DFT results

r2SCAN predicts that rhombohedral ordered Mg0.5Cd0.5O (R3m) has a total (electronic + ionic) dielectric constant of 7.7. r2SCAN gives BaSrPdAu (F-43m) an average atomic basin volume of barium from Bader analysis of 26.1 Å^3, an average atomic basin volume of strontium from Bader analysis of 20.1 Å^3, an average atomic basin volume of palladium from Bader analysis of 33.4 Å^3 and an average atomic basin volume of gold from Bader analysis of 34.5 Å^3.